Within PBEsol, In4Al3Sb4As3 [Imm2] is found to have a unit-cell volume of 823.9 Å³, a number of atoms in the cell of 28 and a volume per atom of 29.42 Å³.
BiCrTi₅V [R3m] was studied in r²SCAN, where its unit cell volume (hexagonal axes, Z = 3) equals 409.4 Å³.
Within vdW-DF-cx, SnTe [R-3m] is found to have a volume of the unit cell (hexagonal axes) of 388.1 Å³ and a number of atoms in the cell of 12.
ZrTi5Ga2O2 [Amm2] was studied in r²SCAN, where its conventional cell volume equals 280.3 Å³, its number of atoms in the cell equals 20 and its volume per atom equals 14.01 Å³.
Within PET-OMAD-S+D3(BJ) (machine-learned potential), Cu₄S₄Zr [I4̄2m] is found to have a unit cell volume of 308.2 Å³, a number of atoms in the cell of 18 and a volume per atom of 17.12 Å³.
Within r²SCAN, Co₂Si [Fm3̄m] is found to have a unit cell volume of 142.7 Å³, a number of atoms in the cell of 12 and a volume per atom of 11.89 Å³.
chalcopyrite AgGaS₂ was studied in PBE, where its unit cell volume (Z = 4) equals 354.2 Å³.
Within PBEsol, Li₃Zn [Fm3̄m] is found to have a unit cell volume (16 atoms) of 253.7 Å³ and a volume per atom of 15.86 Å³.
CMo₂N₃Zr₂ [Imm2] was studied in SevenNet-l3i5 (machine-learned potential), where its conventional cell volume equals 189.0 Å³, its number of formula units Z equals 2 and its volume per atom equals 11.81 Å³.
α-Cl₅Mo [C2/m] was studied in r²SCAN+U+rVV10, where its cell volume equals 1798 Å³ and its number of formula units Z equals 12.
L12 LaTl₃ [Pm3̄m] was studied in WC, where its unit cell volume equals 110.1 Å³, its number of formula units Z equals 1 and its volume per atom equals 27.52 Å³.
AlCo₂Zr₂ [Immm] was studied in r²SCAN, where its volume of the conventional unit cell equals 159.0 Å³ and its number of formula units Z equals 2.
Within r²SCAN+rVV10, SbAsSe4 [P21] is found to have a unit cell volume (Z = 4) of 645.6 Å³.
Within MACE-MPA-0+D3(BJ) (machine-learned potential), cubic CaO₃Zr is found to have a conventional cell volume of 70.94 Å³, a number of atoms in the cell of 5 and a volume per atom of 14.19 Å³.
Co₈V [I4/mmm] was studied in r²SCAN (remark: doubtful), where its unit-cell volume equals 198.7 Å³ and its number of formula units Z equals 2.
Within PET-OMat-S+D3(BJ) (machine-learned potential), Br₆Cs₂PbSn [P4/mmm] is found to have a cell volume (10 atoms) of 405.9 Å³.
Within rev-vdW-DF2, Ge₄N₈SiZr [C2/m] is found to have a unit cell volume of 300.8 Å³ and a number of atoms in the cell of 28.
HfN₂Zn [R3̄m] was studied in PBE0-1/3, where its unit cell volume (hexagonal axes, 12 atoms) equals 163.6 Å³.
Within SevenNet-l3i5 (machine-learned potential), Pt2AuSn [Fm-3m] is found to have a conventional cell volume of 283.8 Å³ and a number of atoms in the cell of 16.
CoNiZn2O4 [C2/m] was studied in PBE+U, where its unit-cell volume equals 317.1 Å³ and its number of formula units Z equals 4.
Within r²SCAN, CoH₅Na₂ [P4/mmm] is found to have a unit-cell volume (8 atoms) of 81.76 Å³.
delafossite CuGaO₂ was studied in r²SCANh, where its cell volume (hexagonal axes, Z = 3) equals 129.8 Å³ and its volume per atom equals 10.82 Å³.
Within r²SCAN, Ba₃In₈Sn₃ [Immm] is found to have a cell volume of 851.2 Å³, a number of atoms in the cell of 28 and a volume per atom of 30.40 Å³.
Within r²SCAN, TiHfCN [P4/mmm] is found to have a unit cell volume of 43.82 Å³, a number of atoms in the cell of 4 and a volume per atom of 10.96 Å³.